Calculations on YRe2SiC [Cmcm] with MACE-MPA-0 (machine-learned potential) yield a unit cell volume (Z = 4) of 313.9 Å³ and a volume per atom of 15.69 Å³. With MACE-MPA-0 (machine-learned potential), we obtain for ScCo2Ga3 [Cmcm] a unit cell volume of 354.8 Å³, a number of formula units Z of 4 and a volume per atom of 14.79 Å³. Calculations on trigonal CsCdRhBr$_6$ [No. 149] with r2SCAN+rVV10 yield a unit cell volume of 322.3 Å³ and a number of atoms in the cell of 9. With PBEsol, we obtain for tetragonal NiPdTl$_{12}$ [No. 139] a unit cell volume of 730.5 Å³, a number of atoms in the cell of 28 and a volume per atom of 26.09 Å³. Calculations on orthorhombic TaPd$_3$ [No. 59] with PET-OMat-S (machine-learned potential) yield a unit cell volume (8 atoms) of 124.3 Å³ and a volume per atom of 15.53 Å³. With r2SCAN, we obtain for tetragonal YCuP$_2$ [No. 129] a unit cell volume (Z = 2) of 135.0 Å³ and a volume per atom of 16.87 Å³. Calculations on Ti2Se3Te [P-6m2] with r2SCAN+D3(BJ) yield a unit cell volume of 279.8 Å³ and a number of atoms in the cell of 12. With r2SCAN, we obtain for MoRu2 [Cmcm] a unit cell volume of 170.3 Å³, a number of formula units Z of 4 and a volume per atom of 14.19 Å³.